First-principles data

Ru12Al2Ga (I4/m, tetragonal) by PBEsol+DMFT → electronic heat capacity coefficient 50.10 mJ/(mol K²)
NbCo2 (P63/mmc), (10-10) surface, 4.1 Å film by PBEsol+DMFT → electronic heat capacity coefficient 16.425 mJ/(mol K²)
Sn3PtNi12 (P4/mmm, tetragonal) by PBEsol+DMFT → electronic heat capacity coefficient 58.62 mJ/(mol K²)
CrCo4 (I4/m, tetragonal), (110) face, 7.7 Å film by PBEsol+DMFT → electronic heat capacity coefficient 60.65 mJ/(mol K²)
CaCo2As2 (P4/nmm, tetragonal) by PBEsol+DMFT → electronic heat capacity coefficient 12.355 mJ/(mol K²)
Hf2Ir2CoNiAl2 (P-4m2, tetragonal), -2% uniaxial strain along [100] by PBEsol+DMFT → electronic heat capacity coefficient 22.088 mJ/(mol K²)
Mo2VSe4Te2 (P3m1, trigonal) by PBEsol+DMFT → electronic heat capacity coefficient 28.269 mJ/(mol K²)
TiAuZnGa (Pmmm, orthorhombic) by PBEsol+DMFT → electronic heat capacity coefficient 5.844 mJ/(mol K²)
Co6Li2CdSi3 (Cmmm, orthorhombic) by PBEsol+DMFT → electronic heat capacity coefficient 15.66 mJ/(mol K²)
CoIr3Pt8 (C2/m, monoclinic) by PBEsol+DMFT → electronic heat capacity coefficient 78.23 mJ/(mol K²)
ScCo3B2 (P6/mmm, hexagonal) by PBEsol+DMFT → electronic heat capacity coefficient 8.694 mJ/(mol K²)
TiNb3Co8Al4 (Pm-3m, cubic) by PBEsol+DMFT → electronic heat capacity coefficient 100.14 mJ/(mol K²)
HfAgNiCu (Pmmm, orthorhombic) by PBEsol+DMFT → electronic heat capacity coefficient 5.600 mJ/(mol K²)
RhCoPt2 (R-3m, rhombohedral) by PBEsol+DMFT → electronic heat capacity coefficient 46.12 mJ/(mol K²)
MgRuGa (Cmcm, orthorhombic) by PBEsol+DMFT → electronic heat capacity coefficient 2.955 mJ/(mol K²)
Ca2VO4 (I4/mmm, tetragonal) by PBEsol+DMFT → electronic heat capacity coefficient 28.392 mJ/(mol K²)
Mo4CoP (I422, tetragonal) by PBEsol+DMFT → electronic heat capacity coefficient 14.778 mJ/(mol K²)
KRh2P2 (I4/mmm, tetragonal), (101) face, 3.7 Å film by PBEsol+DMFT → electronic heat capacity coefficient 6.455 mJ/(mol K²)
TaNbIr (Fmmm, orthorhombic) by PBEsol+DMFT → electronic heat capacity coefficient 6.324 mJ/(mol K²)
ScCoGe, thin (10-10)-oriented layer, about 11 Å thick (on the ordered crystal's own axes) by PBEsol+DMFT → electronic heat capacity coefficient 7.743 mJ/(mol K²)
Ta2CrMo2Fe (C2/m, monoclinic) by PBEsol+DMFT → electronic heat capacity coefficient 32.370 mJ/(mol K²)
NiCo3Al2 (P4/mmm) by PBEsol+DMFT → electronic heat capacity coefficient 43.908 mJ/(mol K²)
Ni6BiSb (Cmmm) by PBEsol+DMFT → electronic heat capacity coefficient 24.240 mJ/(mol K²)
Ni4Au3 (I4/mmm, tetragonal) by PBEsol+DMFT → electronic heat capacity coefficient 84.07 mJ/(mol K²)